Computed values

According to PET-OMAD-S (machine-learned potential), WSi in P213 has a longitudinal sound speed in the polycrystalline material of 5.650 km s⁻¹, a transverse sound velocity vt of the polycrystalline aggregate of 3.125 km s⁻¹ and a θD^el of 427.5 K.
According to PET-OMAD-S (machine-learned potential), Sr2FeH6 (strontium iron hydride) in Fm-3m has a longitudinal sound speed in the polycrystalline material of 4.775 km s⁻¹, a transverse sound velocity vt of the polycrystalline aggregate of 2.798 km s⁻¹ and a θD^el of 415.7 K.
According to PET-OMat-S (machine-learned potential), TiPtCu4 intermetallic in F-43m has a longitudinal sound speed in the polycrystalline material of 4.771 km s⁻¹, a transverse sound velocity vt of the polycrystalline aggregate of 2.410 km s⁻¹ and a θD^el of 342.3 K.
At the MACE-MPA-0 (machine-learned potential) level, NbWMo2 intermetallic in F-43m shows a longitudinal sound speed in the polycrystalline material of 6.203 km s⁻¹, a transverse sound velocity vt of the polycrystalline aggregate of 3.032 km s⁻¹ and a θD^el of 399.3 K.